DFT results

DFT-r2SCAN gives LaRhSn2 intermetallic [Cmcm] a DOS(EF) (with SOC) of 0.45 per eV per atom. PET-OMat-S (machine-learned potential) predicts that Ru4CoPtAl6 intermetallic [P4/mmm] (+1% isotropic strain within the (001) plane) has an E(ε) − E(0) of 2.557 meV per atom and a mean in-plane stress σ∥ (positive = tensile) of 3.041 GPa. DFT-r2SCAN gives Hf2V3Co intermetallic [R-3m] (uniaxial strain ε = +2% along [11-20]) a frequency of the lowest Γ-point optical mode (negative values denote imaginary frequencies) of 97.00 cm⁻¹. r2SCAN+rVV10 predicts that 1L-PtSeS/1L-PdS2 has a binding energy Eb of 16.1 meV/Å^2, an interfacial distance of 3.16 Å and an interface dipole of 0.193 eV. DFT-r2SCAN gives Sc2MgSiN4 [I-42m] (at the lattice parameters of MgGa2SiN4) a frequency of the lowest Γ-point optical mode (negative values denote imaginary frequencies) of 249.9 cm⁻¹, a direction-averaged optical dielectric constant of 5.365, a directionally averaged long-wavelength refractive index of 2.316 and a birefringence (ne − no) of 0.049. r2SCAN+rVV10 gives C4H7ON [P-1] an effective mass of electrons of 5.00 m₀. DFT-r2SCAN gives BaSn(OH)6 [P21/c] (remark: without LO-TO splitting) a highest phonon wavenumber at q = 0 (without LO–TO splitting) of 3783 cm⁻¹. r2SCAN+rVV10 shifted to the HSE06 gap gives C15H12O5 [P-1] a threshold energy for direct absorption of 1 per micrometer of 3.27 eV, a theoretical absorption edge offset above Eg of 0.03 eV, a threshold energy for direct absorption of 10 per micrometer of 3.30 eV, an absorption coefficient at 589 nm from direct transitions of 0.00 per μm and a theoretical maximum power conversion efficiency of a 0.5 μm thick solar cell from direct absorption of 2.4 %. r2SCAN+rVV10 predicts that C8H18Cl2Cu2S2 [P2_1/c] has a ΔEf of -0.24 eV per atom. DFT-HSE06 gives Ga2SrTe2Se2 [Fddd] a ΔEf of -1.04 eV per atom. a dielectric-dependent hybrid+SOC predicts that the LaSc0.25Al0.75O3/YInO3 heterojunction, coherently strained to (001)-oriented SrTiO3 has a valence band offset ΔEv (positive if lower in YInO3) of -0.179 eV, a theoretical band gap Eg of LaSc0.25Al0.75O3 of 6.115 eV and a theoretical band gap Eg of YInO3 of 4.898 eV. DFT-r2SCAN gives barium gold germanide (BaAu2Ge2) [I4/mmm] an avg. Bader vol. (Ba) of 25.8 Å3, an avg. Bader vol. (Au) of 26.0 Å3 and an avg. Bader vol. (Ge) of 19.3 Å3. PBEsol+SOC gives WRu3 intermetallic [P6_3/mmc] a ħω_p of 5.4 eV, an RMS Fermi speed of 0.38 ×10⁶ m/s, a N(EF) for both spins of 1.10 per eV per atom, an electron–phonon coupling constant λ of 0.71, a transport EPC parameter of 0.71 and a phonon energy ħω where cumulative λtr(ω) reaches λtr/2 of 20 meV. DFT-r2SCAN gives Na3Li4Sn2 [P-3m1] an average Na Bader charge of 0.74 e, an average Li Bader charge of 0.85 e and an average Sn Bader charge of -2.81 e. r2SCAN+rVV10 predicts that hexagonal WN(10-12) deposited on tetragonal ZrO2(001) has a closest atomic contact across the interface of 1.87 Å. r2SCAN shifted to the HSE06 gap gives Na3Mg2RuO6 [C2/m] a threshold energy for direct absorption of 1 per micrometer of 3.01 eV, a theoretical absorption edge offset above Eg of 0.11 eV, a threshold energy for direct absorption of 10 per micrometer of 3.22 eV, an absorption coefficient at 589 nm from direct transitions of 0.00 per μm and a theoretical maximum power conversion efficiency of a 0.5 μm thick solar cell from direct absorption of 4.0 %.